r²SCAN with HSE06 band edges gives F on O's site in M'-YTaO4 (P2/c) (site 4g at 0.25 0.08 0.6) (remark: further charges may be stable) a number of unpaired electrons in the +1 charge state of 0.00 and a number of unpaired electrons in the 0 charge state of 1. G0W0@r²SCAN gives Ca₂OCl₂ (Ibam, orthorhombic) a theoretical minimum direct band gap (G0W0+SOC) of 6.67 eV and a theoretical minimum direct gap minus fundamental gap from G0W0 with spin-orbit coupling of 0.02 eV. r²SCAN predicts that ZnSnP₂ (P4̄m2, tetragonal) has a maximum Pockels coefficient r_max of 2.90 pm/V, a largest EO figure of merit n³r of 101 pm/V and a largest n³r divided by the dielectric constant along the field of 7.82 pm/V. r²SCAN predicts that YRu₂GeSi (I4mm, tetragonal) has a stiffness coefficient c11 of 264 GPa, a stiffness coefficient c12 of 117 GPa, a stiffness coefficient c13 of 98.6 GPa, a stiffness coefficient c33 of 226 GPa, a stiffness coefficient c44 of 68.8 GPa and a stiffness coefficient c66 of 110 GPa. r²SCAN + SOC gives holes in H-type La2Si2O7 (P-1) (remark: The holes are so heavy that they may hop rather than move in bands, which the calculation assumes) a Seebeck coefficient at 600 K and a carrier concentration of 1e+18 cm⁻³ of 755 μV K⁻¹, a Seebeck coefficient at 600 K and a carrier concentration of 1e+19 cm⁻³ of 556 μV K⁻¹, a Seebeck coefficient at 600 K and a carrier concentration of 1e+20 cm⁻³ of 358 μV K⁻¹ and a Seebeck coefficient at 600 K and a carrier concentration of 1e+21 cm⁻³ of 158 μV K⁻¹. LDA predicts that AgAl₃As₂Se₂ (P4̄m2, tetragonal) (remark: without LO-TO splitting) has a maximum zone-center phonon frequency (no LO-TO splitting) of 399 cm^-1. r²SCAN predicts that Ba₆AuIn₂ (P2₁/c, monoclinic) has a net spin moment of 0.12 μB per atom. r²SCAN+U+rVV10 gives In₃CrCl₆ (R3̄c, rhombohedral) a magnitude of CQ(Cr) of 0.108 MHz, a highest nuclear quadrupole resonance frequency of chromium of 0.054 MHz, an EFG Vzz (Cl) of 10.2 ×10²¹ V/m², a (Vxx − Vyy)/Vzz at the Cl site of 0.31, a magnitude of CQ(Cl) of 20.2 MHz and a highest nuclear quadrupole resonance frequency of chlorine of 10.3 MHz. r²SCAN predicts that NbMoGe2 (P3m1) has a formation energy of -0.14 eV atom⁻¹. r²SCAN+rVV10 gives Ca₃SbP (Pmmn, orthorhombic) a vibrational Helmholtz free energy at 50 K of 29 meV per atom, a vibrational Helmholtz free energy at 100 K of 25 meV per atom, a vibrational Helmholtz free energy at 200 K of 5 meV per atom, a vibrational Helmholtz free energy at 298 K of -26 meV per atom, a vibrational Helmholtz free energy at 600 K of -164 meV per atom and a vibrational Helmholtz free energy at 1000 K of -407 meV per atom. r²SCAN gives InGaN₂ (Pmc2₁, orthorhombic) a formation energy of -0.34 eV atom⁻¹. r²SCAN predicts that CuMnOSe (P4/nmm, tetragonal) has a K/μ of 2.78, a compressional wave velocity of 3.81 km/s, a transverse sound velocity of 1.88 km/s, a mean acoustic wave velocity of 2.11 km/s, a θD of 243 K and a minimal lattice thermal conductivity (k_min) of 0.63 W/mK. DD-RSH-CAM gives Nb substituting for Ti (NbTi) in SrTiN₂ (P4/nmm, tetragonal) (remark: further charges may be stable) a transition level ε(+/0) measured from the VBM of 2.34 eV and a donor ionization energy (+/0) of 0.00 eV. r²SCAN gives BaCu2Sn (P63/mmc) a Drude plasma energy ħΩ_p of 3.96 eV, an rms Fermi velocity ⟨v_F²⟩^(1/2) of 6.46 ×10⁵ m/s, a ρλ of 22.1 ×10⁻¹⁶ Ω m², a min. plasma freq. of 2.59 eV, a largest principal value of ωp of 4.50 eV and an electrical resistivity times electron mean free path (ρ·λ) for transport along the best axis of 18.5 ×10⁻¹⁶ Ω m². r²SCAN+rVV10 with HSE06 band edges predicts that a Te-on-Hg antisite defect (TeHg) in Hg₂ZnTe₃ (Cc, monoclinic) (site 4a at 0 0.08 0) has a zero-phonon transition energy for electron capture by the q = +1 defect of 0.39 eV, a structural relaxation energy after a defect of charge +1 captures an electron of 0.36 eV, a mean phonon energy Eph for capture of an electron by the +1 charge state of 12 meV and a classical barrier for nonradiative electron capture in the +1 charge state of 0.00 eV. LDA predicts that a neutral vacant Ga site (VGa) (13-fold site) in BaIr₂PdGa₄ (R3̄m, rhombohedral) (32-atom cell, from the pure elements) (remark: doubtful: it includes the strain energy of another functional's geometry) has an E_f of 2.59 eV. r²SCAN with HSE06 band edges gives Mg substituting for Al (MgAl) in Al₂CS (P4̄m2, tetragonal) (in the growth that favours it most) an E_form at the VBM (q = 0) of 2.56 eV and an E_form at the VBM (q = -1) of 3.62 eV. r²SCAN+rVV10 gives C₆H₁₀Cl₂Cu₂N₂O₂ (C2/c, monoclinic) a formation energy of -0.35 eV atom⁻¹. CHGNet 0.3.0+D3(BJ) (machine-learned potential) gives W₄S₅Se₃ (P3m1, trigonal) (at 1.5 GPa) a V/N of 18.0 A^3/atom. r²SCAN predicts that CaNiPaS₄ (P2₁/m, monoclinic) has an imaginary part of the dielectric constant due to interband transitions at 3 eV of 4.1 and an imaginary part of the dielectric constant due to interband transitions at 5 eV of 5.6. r²SCAN gives RbCu(CO₃)₂ (R3̄, rhombohedral) a mh (∥ ab) of 2.6 m₀. PBEsol gives CaIn₂Ir₄Ge₄ (001) (I4̄2m, tetragonal) (13.1 Å film) a surface energy per unit area of 1.81 J/m2. r²SCAN predicts that K2HfWO6 (Fm-3m) has a ΔE_hull of 12 meV per atom, an energy of cohesion of 6.10 eV atom⁻¹, a mass density of 6.89 g/cm3 and a ΔEf with SOC of -2.782 eV atom⁻¹. r²SCAN gives TiVMoMn (P4mm, tetragonal) an antiferromagnetic ordering temperature of 1080 K, a mean-field transition temperature TMF of 1610 K, a θCW of -727 K and a bandwidth of spin-wave excitations of 871 meV.